Calculated properties

[PET-OMat-S (machine-learned potential)] BaPt2Cu3 (P6/mmm): formation enthalpy = -0.28 eV/atom
[r²SCAN+rVV10 shifted to the HSE06 gap] C20H15FN2O2 (P-1): long-wavelength refractive index = 1.84, optical permittivity ε_opt = 3.39, real refractive index (589 nm) = 1.91, long-wavelength birefringence = 0.513, refractive-index anisotropy at 589 nm = 0.600, Abbe no. = 15